DFT results

Co7Fe (space group Fmmm) by r2SCAN => total magnetic moment per atom 1.9 μB per atom
Ni3Rh, film with its surfaces parallel to the (100) planes, thickness ≈ 8 Å, indexed as {0001} in the underlying hexagonal cell, Co substituted for the outermost Ni by r2SCAN => total magnetic moment per atom 1.3 μB per atom